ZnSiAsP(010) [No. 9] by the study of adsorption in HSE06 (starting from r2SCAN's structures) → adsorption energy of O by HSE06 0.41 eV, adsorption energy of S by HSE06 -0.04 eV, adsorption energy of O less that of S by HSE06 0.448 eV
HgGa$_{4}$Sb$_{4}$Te(11$\bar{2}$0) [No. 160] by the study of adsorption in HSE06 (starting from r2SCAN's structures) → adsorption energy of O by HSE06 0.89 eV, adsorption energy of S by HSE06 -0.19 eV, adsorption energy of O less that of S by HSE06 1.08 eV